DFT results

* GaCrV6 in Pm-3: HSE06 hybrid DFT cell volume (8 atoms) 102.8 Å³